formula; space group; theory; unscreened Drude plasma frequency ħω_p [eV]; minimum Drude plasma frequency over polarization directions [eV]; energy of the lowest plasmon mode [eV]; −ε′/ε″ (633 nm); total solar absorptance of an opaque surface [%]; visible light transmittance of a 10 nm film [%]
Sc4ZnGaO; Cmcm; r2SCAN meta-GGA; 1.84; 1.70; 13.67; 0.03; 45; 28